Calculated properties

rock-salt ZnO; rigid-ion Morse (force field); unit cell volume: 72.43 Å³; number of atoms in the cell: 8
Rb2Sn2O3 (R-3m); DFT (PBE); unit cell volume (hexagonal axes): 516.9 Å³; number of atoms in the cell: 21